DFT results

| Compound | Space group | Method | Shortest Mn–Br bond length [Å] | Shortest Rb–Br bond length [Å] |
|---|---|---|---|---|
| Mn2Rb3Br7 | No. 139 | r2SCAN+U+rVV10 | 2.63 | 3.38 |